[HSE06 (on a learned potential's structures, which DFT didn't relax again where its forces were small, with any size correction from that potential's own relaxations, and in HSE06's lattice)] Mg6TiO8 [C2, #5]: migration barrier for interstitial Cu along the easiest path, by HSE06 = 0.47 eV